Calculated properties

With r2SCAN, we obtain for PdTi₄S₈ in R3̄m, rhombohedral an unscreened free-carrier plasma energy ħω_p of 1.78 eV, a lowest of the three principal unscreened plasma energies of 1.42 eV, a lowest bulk plasmon energy of 7.45 eV, a solar absorptance α_s (opaque) of 61 %, a visible light transmittance of a 10 nm film of 36 % and a hyperbolic bandwidth of 0.00 eV.

Calculations on VWAl in Cmcm, orthorhombic with r2SCAN yield an unscreened free-carrier plasma energy ħω_p of 4.34 eV, a lowest of the three principal unscreened plasma energies of 3.88 eV, a lowest bulk plasmon energy of 21.78 eV, a solar absorptance α_s (opaque) of 41 %, a visible light transmittance of a 10 nm film of 16 % and a hyperbolic bandwidth of 0.00 eV.

Calculations on La₃CSb in Pm3̄m, cubic with r2SCAN+rVV10 yield an unscreened free-carrier plasma energy ħω_p of 4.24 eV, a lowest bulk plasmon energy of 11.08 eV, a solar absorptance α_s (opaque) of 53 %, a visible light transmittance of a 10 nm film of 55 % and a mean interband ε″ (800–2500 nm) of 20.

With r2SCAN, we obtain for Pt₂Au₇ in P6̄2m, hexagonal an unscreened free-carrier plasma energy ħω_p of 6.43 eV, a lowest of the three principal unscreened plasma energies of 6.05 eV, a plasmonic figure of merit −ε′/ε″ at 633 nm of 0.48, a solar absorptance α_s (opaque) of 32 %, a visible light transmittance of a 10 nm film of 29 % and a hyperbolic bandwidth of 0.00 eV.

With r2SCAN, we obtain for Ca₆Pd₅Au in Immm, orthorhombic an unscreened free-carrier plasma energy ħω_p of 4.48 eV, a lowest bulk plasmon energy of 9.79 eV, a plasmonic figure of merit −ε′/ε″ at 633 nm of 1.5, a solar absorptance α_s (opaque) of 31 %, a visible light transmittance of a 10 nm film of 46 % and a hyperbolic bandwidth of 0.00 eV.

Calculations on La3InSe2 in Immm with r2SCAN+rVV10 yield an unscreened free-carrier plasma energy ħω_p of 2.43 eV, a lowest of the three principal unscreened plasma energies of 2.15 eV, a lowest bulk plasmon energy of 11.36 eV, a plasmonic figure of merit −ε′/ε″ at 633 nm of 0.10, a solar absorptance α_s (opaque) of 56 % and a visible light transmittance of a 10 nm film of 51 %.

With r2SCAN, we obtain for LaIr₄In₂Ge₄ in I4̄2m, tetragonal an unscreened free-carrier plasma energy ħω_p of 2.32 eV, a lowest of the three principal unscreened plasma energies of 1.43 eV, a lowest bulk plasmon energy of 16.35 eV, a solar absorptance α_s (opaque) of 56 %, a visible light transmittance of a 10 nm film of 22 % and a hyperbolic bandwidth of 0.12 eV.

Calculations on BaMg₂RhIn in P4/mmm, tetragonal with r2SCAN yield an unscreened free-carrier plasma energy ħω_p of 3.27 eV, a lowest of the three principal unscreened plasma energies of 3.13 eV, a lowest bulk plasmon energy of 10.11 eV, a solar absorptance α_s (opaque) of 57 %, a visible light transmittance of a 10 nm film of 30 % and a hyperbolic bandwidth of 0.00 eV.

Calculations on Ca5Zn3 in P4/mmm with r2SCAN yield an unscreened free-carrier plasma energy ħω_p of 4.69 eV, a lowest of the three principal unscreened plasma energies of 4.58 eV, a lowest bulk plasmon energy of 9.65 eV, a plasmonic figure of merit −ε′/ε″ at 633 nm of 2.0, a solar absorptance α_s (opaque) of 30 % and a visible light transmittance of a 10 nm film of 57 %.

Calculations on Hf2In2C in R-3m with r2SCAN yield an unscreened free-carrier plasma energy ħω_p of 4.94 eV, a lowest of the three principal unscreened plasma energies of 2.38 eV, a lowest bulk plasmon energy of 14.10 eV, a solar absorptance α_s (opaque) of 44 %, a visible light transmittance of a 10 nm film of 24 % and a hyperbolic bandwidth of 0.00 eV.

Calculations on AuZnGa₄ in P222, orthorhombic with r2SCAN yield an unscreened free-carrier plasma energy ħω_p of 5.59 eV, a lowest of the three principal unscreened plasma energies of 5.32 eV, a lowest bulk plasmon energy of 13.50 eV, a plasmonic figure of merit −ε′/ε″ at 633 nm of 1.2, a solar absorptance α_s (opaque) of 18 % and a visible light transmittance of a 10 nm film of 11 %.

With r2SCAN, we obtain for AgSb in P1̄, triclinic an unscreened free-carrier plasma energy ħω_p of 5.66 eV, a lowest of the three principal unscreened plasma energies of 2.74 eV, a lowest bulk plasmon energy of 11.76 eV, a solar absorptance α_s (opaque) of 37 %, a visible light transmittance of a 10 nm film of 19 % and a hyperbolic bandwidth of 0.66 eV.

With r2SCAN, we obtain for BaPdP in P2₁3, cubic an unscreened free-carrier plasma energy ħω_p of 1.58 eV, a lowest bulk plasmon energy of 10.28 eV, a solar absorptance α_s (opaque) of 57 %, a visible light transmittance of a 10 nm film of 36 % and a mean interband ε″ (800–2500 nm) of 21.

With r2SCAN, we obtain for WPt₂Au in P4/mmm, tetragonal an unscreened free-carrier plasma energy ħω_p of 6.07 eV, a lowest of the three principal unscreened plasma energies of 5.62 eV, a plasmonic figure of merit −ε′/ε″ at 633 nm of 0.29, a solar absorptance α_s (opaque) of 34 %, a visible light transmittance of a 10 nm film of 18 % and a hyperbolic bandwidth of 0.00 eV.

Calculations on AuIn₂Se₄ in I4̄, tetragonal with r2SCAN+rVV10 yield an unscreened free-carrier plasma energy ħω_p of 2.34 eV, a lowest bulk plasmon energy of 14.39 eV, a solar absorptance α_s (opaque) of 72 %, a visible light transmittance of a 10 nm film of 70 %, a hyperbolic bandwidth of 0.00 eV and a mean interband ε″ (800–2500 nm) of 5.0.

Calculations on LaAu2GaAl in I-4m2 with r2SCAN yield an unscreened free-carrier plasma energy ħω_p of 5.30 eV, a lowest of the three principal unscreened plasma energies of 4.25 eV, a lowest bulk plasmon energy of 13.20 eV, a plasmonic figure of merit −ε′/ε″ at 633 nm of 0.29, a solar absorptance α_s (opaque) of 38 % and a visible light transmittance of a 10 nm film of 27 %.

With r2SCAN, we obtain for Co4InS8 in F-43m an unscreened free-carrier plasma energy ħω_p of 1.07 eV, a lowest bulk plasmon energy of 20.29 eV, a solar absorptance α_s (opaque) of 63 %, a visible light transmittance of a 10 nm film of 36 % and a mean interband ε″ (800–2500 nm) of 7.5.

With r2SCAN, we obtain for full-Heusler Fe₂TiSb an unscreened free-carrier plasma energy ħω_p of 3.49 eV, a lowest bulk plasmon energy of 19.58 eV, a solar absorptance α_s (opaque) of 48 %, a visible light transmittance of a 10 nm film of 21 % and a mean interband ε″ (800–2500 nm) of 22.

With r2SCAN, we obtain for La₂Au₃Ge in Pmm2, orthorhombic an unscreened free-carrier plasma energy ħω_p of 3.60 eV, a lowest of the three principal unscreened plasma energies of 2.96 eV, a lowest bulk plasmon energy of 12.46 eV, a plasmonic figure of merit −ε′/ε″ at 633 nm of 0.17, a solar absorptance α_s (opaque) of 45 % and a visible light transmittance of a 10 nm film of 34 %.

Calculations on SrZrPd2Sb2 in P-3m1 with r2SCAN yield an unscreened free-carrier plasma energy ħω_p of 2.36 eV, a lowest of the three principal unscreened plasma energies of 1.17 eV, a lowest bulk plasmon energy of 13.65 eV, a solar absorptance α_s (opaque) of 58 %, a visible light transmittance of a 10 nm film of 31 % and a hyperbolic bandwidth of 0.00 eV.

With r2SCAN, we obtain for Sr₃Ga₄Ge₂ in C2/m, monoclinic an unscreened free-carrier plasma energy ħω_p of 2.91 eV, a lowest of the three principal unscreened plasma energies of 2.62 eV, a lowest bulk plasmon energy of 12.42 eV, a solar absorptance α_s (opaque) of 57 %, a visible light transmittance of a 10 nm film of 23 % and a hyperbolic bandwidth of 0.00 eV.

Calculations on Mn₃Co₄Al in I4/mmm, tetragonal with r2SCAN yield an unscreened free-carrier plasma energy ħω_p of 2.46 eV, a lowest of the three principal unscreened plasma energies of 2.24 eV, a solar absorptance α_s (opaque) of 45 %, a visible light transmittance of a 10 nm film of 19 % and a mean interband ε″ (800–2500 nm) of 38.

Calculations on Ca₅Ag₂N₂ in C2/m, monoclinic with r2SCAN+rVV10 yield an unscreened free-carrier plasma energy ħω_p of 2.08 eV, a lowest of the three principal unscreened plasma energies of 1.82 eV, a lowest bulk plasmon energy of 10.01 eV, a solar absorptance α_s (opaque) of 56 %, a visible light transmittance of a 10 nm film of 39 % and a hyperbolic bandwidth of 0.00 eV.

With r2SCAN, we obtain for Ru₂TiAl in P4/mmm, tetragonal an unscreened free-carrier plasma energy ħω_p of 5.26 eV, a lowest of the three principal unscreened plasma energies of 4.70 eV, a lowest bulk plasmon energy of 16.78 eV, a solar absorptance α_s (opaque) of 47 %, a visible light transmittance of a 10 nm film of 18 % and a hyperbolic bandwidth of 0.00 eV.

With r2SCAN, we obtain for La₂Rh₂Zn₃ in C2/m, monoclinic an unscreened free-carrier plasma energy ħω_p of 3.35 eV, a lowest of the three principal unscreened plasma energies of 2.78 eV, a lowest bulk plasmon energy of 12.46 eV, a solar absorptance α_s (opaque) of 45 %, a visible light transmittance of a 10 nm film of 25 % and a hyperbolic bandwidth of 0.00 eV.

With r2SCAN, we obtain for La₂Pd₉Ga in Cmmm, orthorhombic an unscreened free-carrier plasma energy ħω_p of 3.59 eV, a lowest of the three principal unscreened plasma energies of 3.03 eV, a lowest bulk plasmon energy of 9.71 eV, a plasmonic figure of merit −ε′/ε″ at 633 nm of 0.20, a solar absorptance α_s (opaque) of 40 % and a visible light transmittance of a 10 nm film of 23 %.

Calculations on MgSi₂ in R3̄m, rhombohedral with r2SCAN yield an unscreened free-carrier plasma energy ħω_p of 4.75 eV, a lowest of the three principal unscreened plasma energies of 3.94 eV, a lowest bulk plasmon energy of 15.83 eV, an interband transition threshold of 0.79 eV, a solar absorptance α_s (opaque) of 55 % and a visible light transmittance of a 10 nm film of 35 %.

With r2SCAN, we obtain for PdAgAu₂ in P4/mmm, tetragonal an unscreened free-carrier plasma energy ħω_p of 7.04 eV, a lowest of the three principal unscreened plasma energies of 6.58 eV, a lowest bulk plasmon energy of 21.64 eV, a plasmonic figure of merit −ε′/ε″ at 633 nm of 0.61, a solar absorptance α_s (opaque) of 34 % and a visible light transmittance of a 10 nm film of 35 %.

Calculations on TaNb₂Ge₆ in C222, orthorhombic with r2SCAN yield an unscreened free-carrier plasma energy ħω_p of 3.54 eV, a lowest of the three principal unscreened plasma energies of 3.35 eV, a lowest bulk plasmon energy of 19.48 eV, a solar absorptance α_s (opaque) of 45 %, a visible light transmittance of a 10 nm film of 12 % and a hyperbolic bandwidth of 0.00 eV.

Calculations on HfZrIrCu in F-43m with r2SCAN yield an unscreened free-carrier plasma energy ħω_p of 4.37 eV, a lowest bulk plasmon energy of 14.67 eV, a plasmonic figure of merit −ε′/ε″ at 633 nm of 0.50, a solar absorptance α_s (opaque) of 43 %, a visible light transmittance of a 10 nm film of 42 % and a mean interband ε″ (800–2500 nm) of 39.

With r2SCAN, we obtain for AcMg₂Au in Cmcm, orthorhombic an unscreened free-carrier plasma energy ħω_p of 3.84 eV, a lowest of the three principal unscreened plasma energies of 3.32 eV, a lowest bulk plasmon energy of 11.02 eV, a plasmonic figure of merit −ε′/ε″ at 633 nm of 0.20, a solar absorptance α_s (opaque) of 36 % and a visible light transmittance of a 10 nm film of 21 %.

With r2SCAN, we obtain for BaFeAl3 in Pm-3m an unscreened free-carrier plasma energy ħω_p of 2.22 eV, a lowest bulk plasmon energy of 12.27 eV, a solar absorptance α_s (opaque) of 55 %, a visible light transmittance of a 10 nm film of 19 % and a mean interband ε″ (800–2500 nm) of 11.